Calculated properties

crystal & symmetry & theory & remark & result \\
\hline
ScNbGaC & P6̄m2 & r2SCAN & - & conventional cell volume 123.5 Å³; number of atoms in the cell 8; volume per atom 15.44 Å³ \\
AuAsS & Pnma & r2SCAN & - & conventional cell volume 272.7 Å³; number of formula units Z 4; volume per atom 22.73 Å³ \\
GeAl₂ZrO₆ & P3̄m1 & MACE-MPA-0 (machine-learned potential) & doubtful: it relaxed to a cell whose proportions differ from the given one's by over 8% & conventional cell volume 110.5 Å³; number of formula units Z 1 \\
MnP-type PdGe & - & PBEsol & - & conventional cell volume 126.6 Å³; number of atoms in the cell 8 \\